MgZrGa2 (P4/mmm)
functional: r²SCAN
conventional cell volume: 71.28 Å³
number of atoms in the cell: 4

Co3 Fe1 Pd3 (No. 160)
functional: GGA-PBEsol
unit-cell volume (hexagonal axes): 263.9 Å³
number of formula units Z: 3
volume per atom: 12.56 Å³

Al2 Ga1 In3 N6 (No. 156)
functional: r²SCAN
unit-cell volume (12 atoms): 157.2 Å³
volume per atom: 13.10 Å³

As1 I6 La1 (No. 146)
functional: LDA
unit cell volume (hexagonal axes, 24 atoms): 950.9 Å³
volume per atom: 39.62 Å³

Ba2GaAmSe5 (P-1)
functional: r2SCAN+rVV10
cell volume (18 atoms): 531.7 Å³

RbGdHgSe3 (Cmcm)
functional: PBE+U
conventional cell volume (Z = 4): 761.8 Å³

As1 Ca1 O6 Sb1 (No. 149)
functional: GGA-PBEsol
volume of the conventional unit cell: 112.4 Å³
number of atoms in the cell: 9

Cu1 Li1 P2 Sr2 (No. 25)
functional: HSE06
volume of the unit cell: 259.5 Å³
number of formula units Z: 2

ordered GaAs0.4Sb0.6 (No. 160)
functional: SevenNet-l3i5+D3(BJ) (machine-learned potential)
cell volume V (hexagonal axes): 772.5 Å³
number of atoms in the cell: 30

Al1 Ga2 N3 (No. 36)
functional: r²SCAN
volume of the unit cell: 265.0 Å³
number of atoms in the cell: 24

Bi2 La1 Pb1 (No. 123)
functional: r²SCAN
unit cell volume: 124.8 Å³
number of formula units Z: 1
volume per atom: 31.20 Å³

Zn2CdS2Se (P3m1)
functional: r²SCAN
volume of the unit cell: 110.3 Å³
number of atoms in the cell: 6

AgAuInGaO4 (P2/c)
functional: HSE06
cell volume: 213.6 Å³
number of atoms in the cell: 16

Ca10 O24 P6 S1 (No. 147)
functional: r²SCAN
unit cell volume: 527.7 Å³
number of formula units Z: 1
volume per atom: 12.87 Å³

As6 Mo1 Sn3 (No. 2)
functional: r2SCAN+rVV10
unit cell volume (80 atoms): 1795 Å³

Ge3 Ni2 Sc1 (No. 139)
functional: r²SCAN
cell volume: 371.3 Å³
number of atoms in the cell: 24
volume per atom: 15.47 Å³

Bi1 La2 Pb1 Zr2 (No. 74)
functional: r²SCAN
unit cell volume: 715.4 Å³
number of formula units Z: 4

F6 Li1 Mn2 (No. 136)
functional: GGA-PBE
conventional cell volume: 214.7 Å³
number of formula units Z: 2

beta-PdZn (No. 123)
functional: GGA-PBEsol
cell volume V: 27.48 Å³
number of formula units Z: 1

Au3 Ca2 Ga6 (No. 189)
functional: r²SCAN
unit cell volume: 221.3 Å³
number of formula units Z: 1

SrNbNO2 (P4mm)
functional: r2SCAN+D3(BJ)-ATM
cell volume V: 69.02 Å³
number of formula units Z: 1

Bi1 O2 Rb1 (No. 15)
functional: HSE06
cell volume V (16 atoms): 353.6 Å³
volume per atom: 22.10 Å³

Cd1 Hg2 Mg1 S4 (No. 25)
functional: SCAN+rVV10
unit cell volume: 196.1 Å³
number of formula units Z: 1

MnPd4Cu3 (P4/mmm)
functional: r²SCAN
cell volume (8 atoms): 109.0 Å³

B2 Nb1 Ta1 (No. 38)
functional: GGA-PBEsol
unit cell volume: 89.18 Å³
number of formula units Z: 2

Br2 Cs2 F2 Pb1 (No. 139)
functional: r2SCAN+rVV10
volume of the conventional unit cell: 427.0 Å³
number of formula units Z: 2

otavite (cadmium carbonate)
functional: PBEsol+D3
volume of the conventional unit cell (hexagonal axes, 30 atoms): 336.1 Å³
volume per atom: 11.20 Å³

tantalum hemicarbide (No. 58)
functional: r2SCAN+D3(BJ)+SOC
cell volume (6 atoms): 81.70 Å³

CsCl-type AuMg
functional: MACE-MPA-0 (machine-learned potential)
volume of the unit cell: 35.99 Å³
number of formula units Z: 1

Ba2 Cu1 Se3 (No. 71)
functional: MACE-MPA-0 (machine-learned potential)
unit-cell volume (Z = 2): 372.6 Å³
volume per atom: 31.05 Å³

Cd1 Na6 Sn2 (No. 12)
functional: r²SCAN
volume of the unit cell: 519.8 Å³
number of formula units Z: 2

ZrSe2I2 (C2/m)
functional: r2SCAN+D3(BJ)-ATM
unit-cell volume (20 atoms): 661.2 Å³